Formula  Space group  Theory  Calculated band gap [eV]
trigonal YbSiCl  P-3m1, no. 164  HSE06  0.0